Computed values

| Compound | Symmetry | Case | Method | Remark | Result |
|---|---|---|---|---|---|
| AgAlP2O7 | P21/c | - | r²SCAN | - | elastic stiffness constant C44 74.4 GPa; elastic stiffness constant C55 48.7 GPa; elastic stiffness constant C66 60.1 GPa; elastic stiffness constant C15 -6.4 GPa; elastic stiffness constant C25 -16.0 GPa; elastic stiffness constant C35 5.8 GPa |
| C6H15NO4 | P-3, #147 | - | HSE06 | - | calculated bandgap 7.27 eV |
| Sr2AgAu6Ge | C2/m, #12 | - | r²SCAN | - | ε″ (interband, 3 eV) 5.9; ε″ (interband, 5 eV) 4.4 |
| Sc4AsSe3 | Cmmm, #65 | - | r²SCAN | - | ε″ (interband, 0.5 eV) 48; ε″ (interband, 0.75 eV) 16; ε″ (interband, 1 eV) 6.0; ε″ (interband, 1.25 eV) 3.8; ε″ (interband, 1.5 eV) 2.8; ε″ (interband, 2 eV) 2.3 |
| InNiF6(10-10) surface | R-3, #148 | film thickness 5.8 Å | r²SCAN | - | magnetic moment 0.25 μ_B/atom |
| TaIr2Co | Ama2, #40 | - | HSE06 | - | density of states within about 0.2 eV of the Fermi energy 0.350 states/eV per atom; G_Hill 181.8 GPa; isotropic Young's modulus in the Voigt–Reuss–Hill (VRH) scheme 461.2 GPa; ν (Hill average) 0.269; vL (polycrystal) 5.527 km s⁻¹; polycrystalline transverse sound velocity 3.109 km s⁻¹ |
| ordered Mg0.2Cd0.8S | I-4, #82 | - | DD-r2SCANH with spin-orbit coupling | - | DD-r2SCANH minimum direct gap minus fundamental gap 0.00 eV |
| Ni2FeSe4 | C2/m, #12 | - | r²SCAN | - | average Bader volume of Ni 10.8 Å^3; average Bader volume of Fe 10.8 Å^3; average Bader volume of Se 23.1 Å^3 |
| K2Se | Pnma, #62 | - | r2SCAN+rVV10 shifted to the HSE06 gap | - | threshold energy for direct absorption of 1 per micrometer 3.04 eV; calculated onset energy in excess of the band gap Eg 0.08 eV; threshold energy for direct absorption of 10 per micrometer 3.88 eV; linear absorption coefficient (direct transitions, 589 nm) 0.00 per μm; ideal PCE at 0.5 μm absorber thickness (direct transitions only) 4.2 % |
| YbNi4Tl | F-43m | - | r²SCAN | - | density of states at the Fermi energy 0.81 per eV per atom |
| BaCaAg2Sn2 | Imm2 | - | mBEEF | - | V/N 27.6 Å³/atom |
| AgBi2CuO2S2 | P-4m2, #115 | - | r²SCAN | - | ΔEf -0.70 eV per atom |
| ZnIn2TeS3 | P2/m | - | r2SCAN+rVV10 | - | effective hole mass for density of states calculations 1.5 m_0; effective DOS Nv (T = 300 K) 4.8e+19 cm^-3; energy separation ΔE to the next valence band 0.01 eV |
| PrPt3B | P4mm | - | r2SCAN+SOC | The undoped crystal's own electrons and holes change the coefficient by 10 μV/K or more up to 10²¹ per cm³ at 300 K, up to 10²¹ at 600 K and up to 10²¹ at 900 K, and the second set's often at heavier doping and lower temperature too. Those values, of which some even have their sign reversed, hang on the overlap, and on giving electrons and holes the same relaxation time. r2SCAN can close a real gap. In the DFT code and without spin-orbit coupling, HSE06 gives these bands no gap | intrinsic thermopower at 300 K -2 μV K⁻¹; intrinsic thermopower at 600 K -4 μV K⁻¹; intrinsic thermopower at 900 K -4 μV K⁻¹ |
| Al2Cu | Pmmm | - | PBEsol | without LO-TO splitting | top zone-centre optical mode 323 cm⁻¹ |
| film of cubic FeRh(110) on L12 Ni3Si(110) | - | - | r2SCAN+rVV10 | - | work of separation W_sep 4.54 J m⁻²; shortest nearest-neighbor distance across the interface 2.33 Å; contact potential difference 0.39 eV |
| cubic diamond (C) | - | substitutional nitrogen complexed with hydrogen at an interstitial site | r²SCAN | - | pairing energy (N_{C} (q = +1) + H_{i} (q = 0) → (N_{C}–H_{i}) (q = +1), energy released on pairing) 1.28 eV; pairing energy (N_{C} (q = 0) + H_{i} (q = 0) → (N_{C}–H_{i}) (q = 0), energy released on pairing) 3.66 eV |
| Na4SnO4 | P-1, #2 | - | r²SCAN | - | shear modulus G 27 GPa; elastic modulus 68 GPa |
| CsLiOsCl6 | P312, #149 | - | r2SCAN+rVV10 | - | principal component of the electric field gradient at the cesium site -8.09 ×10²¹ V/m²; EFG asymmetry parameter η at the Cs site 0.00; unsigned quadrupole coupling constant (QCC) of Cs 0.671 MHz; highest zero-field quadrupole resonance frequency of the Cs nuclei 0.144 MHz; EFG asymmetry parameter η at the Li site 0.00 |
| Hf2W3Mn | R-3m, #166 | lattice fixed to that of Hf2Cr3Mn | HSE06 | - | calculated bandgap 0.00 eV |
| Na3ScO3 | Pm-3m, #221 | - | PET-OMAD-S (machine-learned potential) | - | vL (polycrystal) 7.673 km s⁻¹; polycrystalline transverse sound velocity 4.533 km s⁻¹; Debye temperature ΘD from the average sound velocity 641.1 K |
| LiTlCaF6 | P42nm, #102 | - | r2SCAN shifted to the HSE06 gap | - | n⊥c (λ = 589 nm) 1.51; index of refraction for c-polarized light (589 nm) 1.55 |
| CuAuBe4 | F-43m, #216 | - | r²SCAN | - | density of states at the Fermi level with spin-orbit coupling 0.13 per eV per atom |
| ScTi3Ga4 | Pmma, #51 | - | r²SCAN | - | ΔEf -0.50 eV per atom |